First-principles data

* ZnInF₅·7H₂O (space group P1̄, no. 2): HSE computed Eg (direct) 6.45 eV, computed band gap in the presence of spin-orbit coupling 6.45 eV
* tungsten(VI) oxide (space group R3, no. 146): HSE computed Eg (direct) 4.58 eV; vs observed: WO3 (P21/c): smallest direct gap 3.5 eV (direct optical gap, photoelectrochemical)
* KCr₂Cl₆ (space group P3̄1m, no. 162): HSE computed Eg (direct) 0.59 eV
* LiTl₂AsF₆ (space group Fm3̄m, no. 225): HSE computed Eg (direct) 5.31 eV, computed band gap in the presence of spin-orbit coupling 5.10 eV, computed SOC-corrected minimum direct gap 5.12 eV